La3AuS6 in P-1 (-2.4% biaxial strain in the (001) plane) was studied in HSE, where its lowest zone-center optical phonon frequency (negative if imaginary) equals 42.71 1/cm.

RhPt2Zn in Cmmm, #65 was studied in r²SCAN, where its K0 equals 240 GPa.

CsNpCl6 in R-3m, #166 was studied in r2SCAN+rVV10, where its net spin moment equals 0.0 μ_B/atom.

K2ScSi4O10F in I4/m, #87 was studied in r²SCAN, where its elastic constant C11 equals 184 GPa, its elastic constant C12 equals 59.6 GPa, its elastic constant C13 equals 16.9 GPa, its elastic constant C33 equals 145 GPa, its elastic constant C44 equals 40.5 GPa and its elastic constant C66 equals 16.7 GPa.